Ti(0001) on rock salt-type NaCl(001) was studied in r2SCAN+rVV10 with HSE06 band edges, where its electron barrier equals 1.54 eV.

Mg₂FeRuGe₂ [Ibam] was studied in r2SCAN, where its bulk modulus equals 96 GPa.